Simulation summary

lanthanum iron nitride LaFeN₂ (P3₁21) | r²SCAN | spacing between the uppermost valence band and the next one of like spin 0.00 eV
NpOI (P4/nmm) | r²SCAN+rVV10 | spacing between the uppermost valence band and the next one of like spin 0.00 eV
magnesium manganese sulfide Mg₃MnS₄ (P-43m) | r²SCAN | spacing between the uppermost valence band and the next one of like spin 0.00 eV
magnesium vanadium oxide MgVO₂ (R-3m) | r²SCAN+U | spacing between the uppermost valence band and the next one of like spin 0.00 eV
rubidium yttrium copper fluoride Rb₂YCu₃F₁₂ (C2) | r²SCAN | spacing between the uppermost valence band and the next one of like spin 0.07 eV
silver manganese tin chloride Ag₂MnSnCl₆ (R-3) | r²SCAN+U+rVV10 | spacing between the uppermost valence band and the next one of like spin 0.07 eV
cesium sodium niobium fluoride CsNaNbF₆ (P-31c) | r²SCAN | spacing between the uppermost valence band and the next one of like spin 0.00 eV
copper oxide CuO (I4/m) | r²SCAN | spacing between the uppermost valence band and the next one of like spin 0.15 eV